{"formula": "F₆HfIn₂", "sg": "P-3m1", "xc": "r2SCAN+rVV10 shifted to the HSE06 gap", "n(E ⊥ c) at 589 nm": 1.95, "nc(589 nm)": 1.82}
{"formula": "Ce₃LaN₆Pr₂", "sg": "C2/m", "xc": "r2SCAN", "plasma frequency [eV]": 2.34, "RMS Fermi velocity [×10⁵ m/s]": 2.59, "figure of merit ρ0λ [×10⁻¹⁶ Ω m²]": 27.9, "lowest Drude plasma frequency [eV]": 1.90, "highest plasma frequency ωp in any direction [eV]": 2.63, "electrical resistivity times electron mean free path (ρ·λ) for transport along the best axis [×10⁻¹⁶ Ω m²]": 23.0}
{"formula": "CsInS₄Y₂", "sg": "P-6m2", "xc": "HSE06", "calculated band gap [eV]": 2.22}
{"formula": "Ag₂Br₄Cu", "sg": "I-42m", "xc": "HSE06", "calculated direct band gap [eV]": 1.49}
{"formula": "Sc3In2N5", "sg": "Immm", "case": "+3% biaxial strain in the (100) plane", "xc": "r2SCAN", "lattice parameter a [Å]": 3.187, "b lattice parameter [Å]": 4.718, "length of lattice vector c [Å]": 16.56, "calculated density [g/cm^3]": 5.795, "mean nearest-neighbour distance [Å]": 2.276, "distance from scandium to the closest atom in its first coordination shell [Å]": 2.231}
{"formula": "AgAuBaSr", "sg": "Amm2", "xc": "r2SCAN", "bandwidth of hyperbolic dispersion [eV]": 0.00, "mean imaginary dielectric constant ε₂ due to interband transitions at wavelengths of 800 to 2500 nm": 24}
{"formula": "P63/mmc Pt2Si3(10-10) on P21/c Ba2TiO4(001)", "xc": "r2SCAN+rVV10 with HSE06 band edges", "remark": "this method failed a lab check: a barrier's change between two metals on one substrate", "ΦBn [eV]": 2.97, "ΦBp [eV]": 2.80}
{"formula": "AlBTa", "sg": "Cmcm", "xc": "r2SCAN", "DOS at the Fermi level [per eV per atom]": 0.32}
{"formula": "LaAg2As2", "sg": "I4/mmm", "xc": "r2SCAN", "shortest Ag–As bond length [Å]": 2.73, "shortest La–As bond length [Å]": 3.24}
{"formula": "CuF₆Sn", "sg": "C2/c", "case": "at 300 kelvin", "xc": "r2SCAN", "lattice contribution to the thermal conductivity parallel to a [W/mK]": 2.8, "κ_lat (b axis) [W/mK]": 2.6, "LTC along the c-axis [W/mK]": 3.1}
{"formula": "MoIr2Ge3", "sg": "Pmc21", "case": "193Ir Mössbauer spectrum", "xc": "r2SCAN", "average isomer shift relative to Ir metal [mm/s]": -0.51}
{"formula": "LaTaO4", "sg": "Cmc21", "case": "Ti on Ta's site, in the growth that favours it most", "xc": "r2SCAN with HSE06 band edges", "remark": "further charges may be stable; The perfect crystal gains by a distortion that a defect or a carrier set off in another calculation, so it is probably unstable at 0 K, and these numbers are for the undistorted form", "formation energy in the +3 charge state with the Fermi level at the valence band maximum [eV]": -1.63, "formation energy in the -1 charge state with the Fermi level at the valence band maximum [eV]": 2.72}